Formula	Space group	Method	Vibrational contribution to the free energy at 50 K [meV per atom]	Vibrational contribution to the free energy at 100 K [meV per atom]	Vibrational contribution to the free energy at 200 K [meV per atom]	Vibrational contribution to the free energy at 298 K [meV per atom]	Vibrational contribution to the free energy at 600 K [meV per atom]	Vibrational contribution to the free energy at 1000 K [meV per atom]
IrO2	P42/mnm	r2SCAN	81	80	74	61	-11	-159
PdGeS	Pca21	r2SCAN	39	37	23	-1	-115	-327
PdTl2Cl4	P4/mmm	r2SCAN+rVV10	22	14	-16	-57	-225	-509
NbAu2	P6/mmm	r2SCAN	23	17	-7	-43	-196	-460
D022 NbPd3	I4/mmm	r2SCAN	27	24	4	-26	-164	-407
Be3(PO4)2·2H2O	C2/c	r2SCAN	150	150	145	136	82	-34
CrFeBi2O6	R3	r2SCAN+U	57	55	43	24	-73	-259
MoIn2SbO8	Cmmm	r2SCAN+U	69	68	60	44	-39	-203